Computed values

[DFT (r2SCAN)] MgBe2Se3 in Cc: highest mode slope = 9.8 cm-1/GPa, highest mode Gruneisen parameter = 1.29, least Gruneisen parameter of modes from 50 cm-1 = -0.6, bulk modulus = 67 GPa
[HISS] YAuC2 in Amm2, on the lattice of YRhC2: calculated band gap = 0.00 eV
[DFT (r2SCAN)] monoclinic CaYSc2S4 in P2/m: daylight through a 10 nm film = 82 %, width of hyperbolic range = 0.00 eV, mean interband ε2 from 800 to 2500 nm = 11
[DFT (r2SCAN)] tetragonal ScNi5P in P4/mmm: width of hyperbolic range = 0.00 eV, mean interband ε2 from 800 to 2500 nm = 34
[r2SCAN+rVV10 with HSE06 band edges] R3m GeTe(11-20) on Pnma YF3(010): valence offset (film less substrate) = 6.13 eV, conduction offset (film less substrate) = -3.48 eV
[DFT (r2SCAN)] monoclinic Y2MoCrC3 in Cm: net moment = 0.13 μB/atom
[r2SCAN+rVV10] trigonal RbPbMgCl6 in P-31c: energy of formation = -1.71 eV/atom
[hybrid DFT (HSE06)] hexagonal Na3Sb in P63/mmc: calculated band gap = 1.04 eV; vs expt.: band gap = 1.1 eV (hexagonal, Na3As type, n-type)
[r2SCAN+rVV10] monoclinic PdVTe4 in Cm: bulk modulus = 36 GPa
[optPBE-vdW] monoclinic LaTi7Ni4 in Cm, close pair (remark: doubtful: it includes the strain energy of another functional's geometry): interaction energy of the pair (negative for attraction) = -0.659 eV
[HSEsol] Hf2NbRh6Zn3 in Immm: density of states within about 0.4 eV of the Fermi level = 0.295 states/eV per atom
[rev-vdW-DF2] cubic Mn3Ge in Pm-3n, on the lattice of Mo3Ge: net moment = 2.44 μB/atom; vs expt.: unstrained Mn3Ge (D0_22, I4/mmm): saturation moment per atom = 0.23 μB (298 K, composition Mn3.4Ge)
[DFT (r2SCAN)] orthorhombic ZrNb2C2 in Immm: colour CIELAB (L*) = 74, colour CIELAB (a*) = 0.00, colour CIELAB (b*) = 0.00, colour CIELAB (C*) = 0.00
[DFT (r2SCAN)] tetragonal Y5Ga2Ge in I4/mcm: mean Bader basin volume (Y) = 19.5 Å³, mean Bader basin volume (Ga) = 32.1 Å³, mean Bader basin volume (Ge) = 39.3 Å³
[r2SCAN+U] monoclinic Y2CoAlO6 in P21/c: volume = 10.2 Å³/atom
[DFT (r2SCAN)] hexagonal HfMoP in P-62m: states at the Fermi level per eV per atom of its element (Hf 5d) = 0.22, states at the Fermi level per eV per atom of its element (Mo 4d) = 0.65, states at the Fermi level per eV per atom of its element (P 3p) = 0.070